r2SCAN meta-GGA run on intermetallic NiPt in P1 finished: shear modulus = 83.0 GPa, Young's modulus = 221 GPa, Poisson ratio = 0.33, density = 15.9 g/cm³, hydrostatic bulk modulus = 219 GPa, universal anisotropy index = 0.52
r2SCAN meta-GGA run on Y2CuGe2 in C2/m finished: shear modulus = 58.0 GPa, Young's modulus = 144 GPa, Poisson ratio = 0.24, density = 6.36 g/cm³, hydrostatic bulk modulus = 91.4 GPa, universal anisotropy index = 0.36
r²SCAN+rVV10 run on ammonium heptafluoroprotactinate ((NH4)2PaF7) in P2_1/c finished: shear modulus = 14.5 GPa, Young's modulus = 38.8 GPa, Poisson ratio = 0.34, density = 4.11 g/cm³, hydrostatic bulk modulus = 38.5 GPa, universal anisotropy index = 1.2
r²SCAN+U run on lithium manganese hydroxysulfate (LiMn(SO4)(OH)) in P2_1/c finished: shear modulus = 28.4 GPa, Young's modulus = 71.7 GPa, Poisson ratio = 0.26, density = 3.04 g/cm³, hydrostatic bulk modulus = 44.8 GPa, universal anisotropy index = 0.86
r2SCAN meta-GGA run on KSn2I4Br in P21/c finished: shear modulus = 5 GPa, Young's modulus = 13 GPa
r2SCAN meta-GGA run on CsNi2Ge2 in I4/mmm finished: shear modulus = 8 GPa, Young's modulus = 23 GPa
r2SCAN meta-GGA run on hafnium sulfide (Hf7S12) in P-1 finished: shear modulus = 41.3 GPa, Young's modulus = 101 GPa, Poisson ratio = 0.23, density = 6.70 g/cm³, hydrostatic bulk modulus = 59.3 GPa, universal anisotropy index = 0.60
r2SCAN meta-GGA run on intermetallic V2Mo13 in P-1 finished: shear modulus = 119 GPa, Young's modulus = 310 GPa, Poisson ratio = 0.30, density = 9.76 g/cm³, hydrostatic bulk modulus = 264 GPa, universal anisotropy index = 0.34
r2SCAN meta-GGA run on As1 La1 N1 Zn1 in R3m finished: shear modulus = 22.0 GPa, Young's modulus = 60.2 GPa, Poisson ratio = 0.37, density = 5.86 g/cm³, hydrostatic bulk modulus = 74.7 GPa, universal anisotropy index = 1.3
r²SCAN+rVV10 run on Sb3 Sc4 Te1 in P6_3/mmc finished: shear modulus = 43 GPa, Young's modulus = 107 GPa
r2SCAN meta-GGA run on intermetallic MgWRh2 in P4/mmm finished: shear modulus = 101 GPa, Young's modulus = 255 GPa
r2SCAN meta-GGA run on cadmium tin oxide (Cd6SnO8) in Fm-3m finished: shear modulus = 50.4 GPa, Young's modulus = 134 GPa, Poisson ratio = 0.33, density = 7.44 g/cm³, hydrostatic bulk modulus = 132 GPa, universal anisotropy index = 0.02